{"formula": "tetragonal Sn₃ZnPt₄Ba₂", "sg": "P-4m2", "xc": "DFT (r2SCAN)", "Sn 5s PDOS per atom integrated over occupied states": 1.6, "mean energy of the filled tin 5s states measured from the Fermi level [eV]": -7.61, "Sn 5p PDOS per atom integrated over occupied states": 3.0, "mean energy of the filled tin 5p states measured from the Fermi level [eV]": -3.15}
{"formula": "triclinic C₁₈H₁₆N₁₄O₂Zn", "sg": "P-1", "xc": "r2SCAN+rVV10", "Zn 3d PDOS per atom integrated over occupied states": 10, "mean energy of the filled zinc 3d states measured from the valence band edge [eV]": -4.31, "C 2p PDOS per atom integrated over occupied states": 2.7, "mean energy of the filled carbon 2p states measured from the valence band edge [eV]": -5.01, "O 2p PDOS per atom integrated over occupied states": 5.1, "mean energy of the filled oxygen 2p states measured from the valence band edge [eV]": -4.13}
{"formula": "CoC4N6", "sg": "Pnnm", "xc": "DFT (r2SCAN)", "Co 3d PDOS per atom integrated over occupied states": 7.2, "mean energy of the filled cobalt 3d states measured from the valence band edge [eV]": -2.01, "C 2p PDOS per atom integrated over occupied states": 1.9, "mean energy of the filled carbon 2p states measured from the valence band edge [eV]": -4.99, "N 2p PDOS per atom integrated over occupied states": 3.6, "mean energy of the filled nitrogen 2p states measured from the valence band edge [eV]": -4.48}
{"formula": "BaRh2GeAs", "sg": "I4mm", "xc": "DFT (r2SCAN)", "Ge 4p PDOS per atom integrated over occupied states": 3.0, "mean energy of the filled germanium 4p states measured from the Fermi level [eV]": -3.34, "As 4s PDOS per atom integrated over occupied states": 1.7, "mean energy of the filled arsenic 4s states measured from the Fermi level [eV]": -11.97, "As 4p PDOS per atom integrated over occupied states": 3.8, "mean energy of the filled arsenic 4p states measured from the Fermi level [eV]": -4.21}
{"formula": "monoclinic Sn₂In₈Pd", "sg": "C2/m", "xc": "DFT (r2SCAN)", "Sn 5s PDOS per atom integrated over occupied states": 1.4, "mean energy of the filled tin 5s states measured from the Fermi level [eV]": -6.92, "Sn 5p PDOS per atom integrated over occupied states": 2.5, "mean energy of the filled tin 5p states measured from the Fermi level [eV]": -3.05}
{"formula": "tetragonal CdAg₂GeO₄", "sg": "I-4", "xc": "DFT (r2SCAN)", "Ge 4p PDOS per atom integrated over occupied states": 1.0, "mean energy of the filled germanium 4p states measured from the Fermi level [eV]": -4.92, "O 2p PDOS per atom integrated over occupied states": 5.1, "mean energy of the filled oxygen 2p states measured from the Fermi level [eV]": -3.52}
{"formula": "triclinic C₂₂H₃₈Cl₂O₈P₂Pt", "sg": "P-1", "xc": "r2SCAN+rVV10", "P 3p PDOS per atom integrated over occupied states": 2.4, "mean energy of the filled phosphorus 3p states measured from the valence band edge [eV]": -4.43, "O 2p PDOS per atom integrated over occupied states": 4.4, "mean energy of the filled oxygen 2p states measured from the valence band edge [eV]": -4.02, "Cl 3p PDOS per atom integrated over occupied states": 5.5, "mean energy of the filled chlorine 3p states measured from the valence band edge [eV]": -2.10}
{"formula": "rhombohedral CaSbO₃", "sg": "R3", "xc": "DFT (r2SCAN)", "Sb 5s PDOS per atom integrated over occupied states": 1.2, "mean energy of the filled antimony 5s states measured from the valence band edge [eV]": -7.36, "Sb 5p PDOS per atom integrated over occupied states": 1.2, "mean energy of the filled antimony 5p states measured from the valence band edge [eV]": -4.96, "O 2p PDOS per atom integrated over occupied states": 5.1, "mean energy of the filled oxygen 2p states measured from the valence band edge [eV]": -3.30}
{"formula": "Cs2SrInSb2", "sg": "Ibam", "xc": "r2SCAN+rVV10", "Cs 5p PDOS per atom integrated over occupied states": 6.0, "mean energy of the filled cesium 5p states measured from the Fermi level [eV]": -10.54, "In 5s PDOS per atom integrated over occupied states": 1.5, "mean energy of the filled indium 5s states measured from the Fermi level [eV]": -4.96, "In 5p PDOS per atom integrated over occupied states": 1.8, "Sb 5s PDOS per atom integrated over occupied states": 1.7}
{"formula": "monoclinic Ti₃Hf₂Ge₄", "sg": "P2₁/c", "xc": "DFT (r2SCAN)", "Hf 5d PDOS per atom integrated over occupied states": 3.2, "mean energy of the filled hafnium 5d states measured from the Fermi level [eV]": -2.36, "Ti 3d PDOS per atom integrated over occupied states": 3.0, "mean energy of the filled titanium 3d states measured from the Fermi level [eV]": -1.62, "Ge 4s PDOS per atom integrated over occupied states": 1.3, "mean energy of the filled germanium 4s states measured from the Fermi level [eV]": -9.24}
{"formula": "orthorhombic Ir₃Rh₂Y₂B₄", "sg": "Fmmm", "xc": "DFT (r2SCAN)", "Y 4d PDOS per atom integrated over occupied states": 1.9, "mean energy of the filled yttrium 4d states measured from the Fermi level [eV]": -3.38, "Rh 4d PDOS per atom integrated over occupied states": 8.2, "mean energy of the filled rhodium 4d states measured from the Fermi level [eV]": -3.46, "Ir 5d PDOS per atom integrated over occupied states": 7.8, "mean energy of the filled iridium 5d states measured from the Fermi level [eV]": -4.38}
{"formula": "orthorhombic Co₂MgY₂", "sg": "Immm", "xc": "DFT (r2SCAN)", "Y 4d PDOS per atom integrated over occupied states": 2.3, "mean energy of the filled yttrium 4d states measured from the Fermi level [eV]": -1.75, "Co 3d PDOS per atom integrated over occupied states": 7.9, "mean energy of the filled cobalt 3d states measured from the Fermi level [eV]": -1.77}